DFT (r2SCAN) gives FePt6Zn (space group P4/mmm) a bulk modulus of 242 GPa.